Simulation summary

According to GGA-PBEsol, Ti2Ru in I4/mmm has a basal-plane resistivity scaling figure of merit (ρ0λ) of 6.839 10⁻¹⁶ Ω m² and a ρλ along the c-axis of 17.89 10⁻¹⁶ Ω m².
At the r²SCAN level, rhombohedral SrAu3 intermetallic in #166 shows a basal-plane resistivity scaling figure of merit (ρ0λ) of 15.21 10⁻¹⁶ Ω m² and a ρλ along the c-axis of 47.05 10⁻¹⁶ Ω m².
At the GGA-PBEsol level, tetragonal CuGaAl intermetallic in #129 shows a basal-plane resistivity scaling figure of merit (ρ0λ) of 8.974 10⁻¹⁶ Ω m², a ρλ along the c-axis of 9.953 10⁻¹⁶ Ω m², a Poisson's ratio (Hill) of 0.284, a polycrystalline longitudinal sound velocity of 5.391 km s⁻¹, a transverse elastic wave velocity in the polycrystal of 2.961 km s⁻¹ and a ΘD (elastic) of 393.0 K.
According to r²SCAN+rVV10, tetragonal Ni2CuAl intermetallic in #123 has a basal-plane resistivity scaling figure of merit (ρ0λ) of 23.70 10⁻¹⁶ Ω m² and a ρλ along the c-axis of 12.74 10⁻¹⁶ Ω m².
According to r²SCAN, Mg2Y in I4/mmm has a basal-plane resistivity scaling figure of merit (ρ0λ) of 12.76 10⁻¹⁶ Ω m² and a ρλ along the c-axis of 13.68 10⁻¹⁶ Ω m².
According to r²SCAN, trigonal ZnAg intermetallic in #164 has a basal-plane resistivity scaling figure of merit (ρ0λ) of 9.827 10⁻¹⁶ Ω m² and a ρλ along the c-axis of 8.981 10⁻¹⁶ Ω m².